Calculated properties

Ba2MgCl6 (P-62m) / r2SCAN+D3(BJ) / unit cell volume (9 atoms) 226.0 Å³
tetragonal zirconium silicon telluride (#129) / SCAN+rVV10 / unit cell volume (6 atoms) 134.5 Å³
trigonal barium zinc oxysulfide (#156) / PET-OMAD-S+D3(BJ) (machine-learned potential) / unit cell volume (4 atoms) 81.16 Å³ / volume per atom 20.29 Å³
tetragonal Y2PtNi (#123) / MS-B86bl / unit cell volume 81.23 Å³ / number of atoms in the cell 4